| Compound | Symmetry | Case | expt. | Functional | Remark | Result |
|---|---|---|---|---|---|---|
| tetragonal tantalum dioxide | I4_1/a | - | - | r2SCAN meta-GGA | - | Ta root mean square displacement (1D RMSD) at 0 K 0.026 Å; O root mean square displacement (1D RMSD) at 0 K 0.054 Å |
| triclinic CaBi6V4O20 | P-1 | negative charge carriers (e⁻) | - | HSE06 with spin–orbit coupling | The electrons are so heavy that they may hop rather than move in bands, which the calculation assumes | absolute Seebeck coefficient S(T = 900 K) at doping level N = 1e+18 cm⁻³ -769 μV K⁻¹; absolute Seebeck coefficient S(T = 900 K) at doping level N = 1e+19 cm⁻³ -570 μV K⁻¹; absolute Seebeck coefficient S(T = 900 K) at doping level N = 1e+20 cm⁻³ -372 μV K⁻¹; absolute Seebeck coefficient S(T = 900 K) at doping level N = 1e+21 cm⁻³ -174 μV K⁻¹ |
| monoclinic CaPb2Sn3Te6 | C2/m | - | - | r2SCAN+rVV10 | - | 6s-projected electron count per Pb site in the occupied bands 1.9; barycentre of the filled part of the Pb 6s band referenced to the valence band edge Ev -7.89 eV; 6p-projected electron count per Pb site in the occupied bands 1.8; 5s-projected electron count per Sn site in the occupied bands 1.9; barycentre of the filled part of the Sn 5s band referenced to the valence band edge Ev -5.98 eV; 5p-projected electron count per Sn site in the occupied bands 1.9 |
| α-AlF3 | R-3c | - | refractive index 1.38 (average index) | G0W0+BSE | - | lowest direct exciton binding energy 1.925 eV; first bright exciton energy EX 11.22 eV; n(589 nm) with excitonic effects 1.355 |
| monoclinic cesium pentaborate | P2_1/c | (001) surface plane, outermost layer half a layer of O, subsurface 2 O, half a layer of B, B, half a layer of B, half a layer of O and O, from the bulk band edges | - | HSE06 hybrid DFT | - | surface electron affinity χ 1.86 eV |
| tetragonal LaLuV2O8 | I-4m2 | - | - | MS0 | - | E_form -3.17 eV per atom |
| monoclinic K2BiSbS2Te2 | P2_1/m | 2/2 superlattice | - | MACE-MPA-0 (machine-learned potential) | - | E_form -0.67 eV per atom |
| tetragonal TiFe2Cd | P4/mmm | - | - | r2SCAN meta-GGA | doubtful: it relaxed to a cell whose proportions differ from the given one's by over 8% | net spin moment 0.87 Bohr magnetons per atom |
| double perovskite lanthanum magnesium titanate | - | Mg-site Li, in the growth limit that most favours this defect | - | r2SCAN with HSE06 band edges | further charges may be stable | E_f(q = -1, EF = E_VBM) 2.09 eV |
| tetragonal Sc2HfSi2 | P4/mbm | - | - | r2SCAN meta-GGA | - | real part of the dielectric constant at a wavelength of 633 nm 5.2; imaginary relative permittivity (2nk) at 633 nm 16 |
| rhombohedral Ba2ScNbS6 | R-3m | - | - | r2SCAN meta-GGA | - | energy above the convex hull 45 meV per atom; cohesive energy 5.14 eV per atom; calculated density 4.09 g/cm³ |
| orthorhombic MgSn2O5 | Cmcm | O-site F, 8f site at (0, 0.05, 0.12) | - | HSE06 hybrid DFT | - | ε(0/1+) − Ev 3.55 eV; Ec − ε(0/1+) 0.05 eV |
| hexagonal TmCo3B2 | P6/mmm | (11-20) surface plane, outermost layer half a layer of Co, subsurface TmCoB2 | - | r2SCAN meta-GGA | - | average surface stress (fxx + fyy)/2 (positive in tension) -2.8 N/m |
| orthorhombic LaMgSi3 | Cmcm | - | - | r2SCAN meta-GGA | - | NN Si–Si separation 2.33 Å; shortest Mg–Si distance 2.67 Å; shortest La–Si distance 3.17 Å |
| monoclinic BaSrNH | Cm | - | - | r2SCAN meta-GGA | - | length of lattice vector a 6.646 Å; b-axis length 11.42 Å; cell parameter along the c axis 6.721 Å; calculated density 4.686 g/cm³; nearest-neighbor distance averaged over all atoms 2.641 Å; conventional-cell β 90.83 ° |
| CaLaNiO4 | I4mm | - | - | r2SCAN+U | - | modulus of the lanthanum nuclear quadrupole coupling e²Qq/h 58.8 MHz; max. NQR freq. (La) 12.6 MHz; Ni-site Vzz 0.70 ×10²¹ V/m²; asymmetry parameter η of the Ni EFG tensor 0.00; modulus of the nickel nuclear quadrupole coupling e²Qq/h 2.72 MHz; max. NQR freq. (Ni) 1.36 MHz |